DFT results

Compound	Symmetry	System	Functional	E_vac − E_CBM (G0W0, most stable face) [eV]	Ionisation energy of the most stable surface (G₀W₀) [eV]
orthorhombic AlYN2	Pna2_1, orthorhombic	(100) slab	G₀W₀@r2SCAN, with the vacuum from r2SCAN	0.65	4.53